Computed values

DFT (LDA) gives Bi2Te2S (R3m) a cell volume V (hexagonal axes, 15 atoms) of 447.2 Å³.

PET-OMat-S (machine-learned potential) gives FeCo8 (C2/m) a cell volume V of 197.5 Å³ and a number of atoms in the cell of 18.

optB86b-vdW predicts that AgPtTe3 (R3m) has a cell volume V (hexagonal axes, Z = 3) of 400.5 Å³ and a volume per atom of 26.70 Å³.

DFT-r2SCAN gives ScHf4Cu (P4/mmm) a cell volume V of 126.4 Å³, a number of atoms in the cell of 6 and a volume per atom of 21.06 Å³.